First-principles data

1. BaNd2MnSeS4 (space group Pnma): r²SCAN (remark: 4f moments left out) maximum magnetic moment on an individual atom 4.19 Bohr magnetons, saturation magnetization 0.00 T, energy by which FM order is favored over the best competing order -10 meV per magnetic atom
2. GaV(BO3)2 (space group R-3): r²SCAN maximum magnetic moment on an individual atom 1.58 Bohr magnetons, saturation magnetization 0.27 T, energy by which FM order is favored over the best competing order 1 meV per magnetic atom
3. CrIr2O7 (space group P-1): r2SCAN+rVV10 maximum magnetic moment on an individual atom 0.87 Bohr magnetons, saturation magnetization 0.05 T, abs((N_↑ − N_↓)/(N_↑ + N_↓)) at E_F 21 %
4. Mo2P2O7 (space group C2/c): r2SCAN+U maximum magnetic moment on an individual atom 2.20 Bohr magnetons, saturation magnetization 0.00 T, energy by which FM order is favored over the best competing order -37 meV per magnetic atom
5. V2OS3 (space group C2/m): r2SCAN+rVV10 (remark: the magnetic order is undecided) maximum magnetic moment on an individual atom 1.05 Bohr magnetons, saturation magnetization 0.24 T, abs((N_↑ − N_↓)/(N_↑ + N_↓)) at E_F 54 %, energy by which FM order is favored over the best competing order 3 meV per magnetic atom
6. Cr6Pt (space group C2/m): r²SCAN maximum magnetic moment on an individual atom 2.85 Bohr magnetons, saturation magnetization 0.00 T, abs((N_↑ − N_↓)/(N_↑ + N_↓)) at E_F 0.00 %
7. CoZn2In (space group P21/c): r²SCAN maximum magnetic moment on an individual atom 1.18 Bohr magnetons, saturation magnetization 0.17 T, abs((N_↑ − N_↓)/(N_↑ + N_↓)) at E_F 100 %, energy by which FM order is favored over the best competing order 36 meV per magnetic atom
8. Ba3LaMo3O12 (space group P-1): r2SCAN+U maximum magnetic moment on an individual atom 1.57 Bohr magnetons, saturation magnetization 0.00 T, energy by which FM order is favored over the best competing order -35 meV per magnetic atom
9. A15 trichromium silicide: r²SCAN maximum magnetic moment on an individual atom 1.01 Bohr magnetons, saturation magnetization 0.00 T, abs((N_↑ − N_↓)/(N_↑ + N_↓)) at E_F 0.00 %, energy by which FM order is favored over the best competing order -8 meV per magnetic atom
10. NbRhSb (space group F-43m): r2SCAN+rVV10 maximum magnetic moment on an individual atom 0.68 Bohr magnetons, saturation magnetization 0.19 T, abs((N_↑ − N_↓)/(N_↑ + N_↓)) at E_F 80 %, energy by which FM order is favored over the best competing order 47 meV per magnetic atom
11. Mn3SiC (space group Cmcm): r²SCAN maximum magnetic moment on an individual atom 2.42 Bohr magnetons, saturation magnetization 1.58 T, abs((N_↑ − N_↓)/(N_↑ + N_↓)) at E_F 37 %, energy by which FM order is favored over the best competing order 57 meV per magnetic atom
12. Ga24MoB7N32 (space group P1): r²SCAN (remark: the magnetic order is undecided) maximum magnetic moment on an individual atom 1.61 Bohr magnetons, saturation magnetization 0.05 T, energy by which FM order is favored over the best competing order 0.0 meV per magnetic atom
13. LaCoGe (space group P4/nmm): revTPSS (remark: the magnetic order is undecided) maximum magnetic moment on an individual atom 0.53 Bohr magnetons, saturation magnetization 0.08 T, abs((N_↑ − N_↓)/(N_↑ + N_↓)) at E_F 14 %, energy by which FM order is favored over the best competing order 1 meV per magnetic atom
14. Fe4SiBi2 (space group I4/mcm): r²SCAN maximum magnetic moment on an individual atom 2.60 Bohr magnetons, saturation magnetization 0.97 T, abs((N_↑ − N_↓)/(N_↑ + N_↓)) at E_F 54 %, energy by which FM order is favored over the best competing order 10.1 meV per magnetic atom
15. MnIr8 (space group I4/mmm): r²SCAN maximum magnetic moment on an individual atom 3.32 Bohr magnetons, saturation magnetization 0.11 T, abs((N_↑ − N_↓)/(N_↑ + N_↓)) at E_F 5 %, energy by which FM order is favored over the best competing order 187 meV per magnetic atom
16. Ni9Si (space group P-1): r²SCAN maximum magnetic moment on an individual atom 0.63 Bohr magnetons, saturation magnetization 0.53 T, abs((N_↑ − N_↓)/(N_↑ + N_↓)) at E_F 64 %, energy by which FM order is favored over the best competing order 29 meV per magnetic atom
17. Ta3FeRu2 (space group Cmmm): r²SCAN (remark: the magnetic order is undecided) maximum magnetic moment on an individual atom 2.16 Bohr magnetons, saturation magnetization 0.26 T, abs((N_↑ − N_↓)/(N_↑ + N_↓)) at E_F 29 %, energy by which FM order is favored over the best competing order 0.0 meV per magnetic atom
18. Fe3Ru4Ga (space group Im-3m): r²SCAN maximum magnetic moment on an individual atom 3.12 Bohr magnetons, saturation magnetization 0.00 T, abs((N_↑ − N_↓)/(N_↑ + N_↓)) at E_F 0.00 %, energy by which FM order is favored over the best competing order -57 meV per magnetic atom
19. FeSbO3 (space group Pnma): r2SCAN+U maximum magnetic moment on an individual atom 3.95 Bohr magnetons, saturation magnetization 0.00 T, energy by which FM order is favored over the best competing order -139.8 meV per magnetic atom
20. CoBe6 (space group R-3): r²SCAN maximum magnetic moment on an individual atom 1.40 Bohr magnetons, saturation magnetization 0.00 T, abs((N_↑ − N_↓)/(N_↑ + N_↓)) at E_F 0.00 %, energy by which FM order is favored over the best competing order -10 meV per magnetic atom
21. ReFeIr2 (space group P4/mmm): r²SCAN maximum magnetic moment on an individual atom 3.21 Bohr magnetons, saturation magnetization 0.00 T, abs((N_↑ − N_↓)/(N_↑ + N_↓)) at E_F 0.00 %, energy by which FM order is favored over the best competing order -16 meV per magnetic atom
22. V4C3Te (space group P63/mmc): r²SCAN maximum magnetic moment on an individual atom 0.48 Bohr magnetons, saturation magnetization 0.20 T, abs((N_↑ − N_↓)/(N_↑ + N_↓)) at E_F 5 %, energy by which FM order is favored over the best competing order 4 meV per magnetic atom
23. Ni3IrO5 (space group Pca21): r2SCAN+U maximum magnetic moment on an individual atom 1.66 Bohr magnetons, saturation magnetization 0.00 T, abs((N_↑ − N_↓)/(N_↑ + N_↓)) at E_F 0.00 %, energy by which FM order is favored over the best competing order -86 meV per magnetic atom
24. HfRh2Au (space group P4/mmm): r²SCAN (remark: the magnetic order is undecided) maximum magnetic moment on an individual atom 0.23 Bohr magnetons, saturation magnetization 0.08 T, abs((N_↑ − N_↓)/(N_↑ + N_↓)) at E_F 32 %, energy by which FM order is favored over the best competing order 2 meV per magnetic atom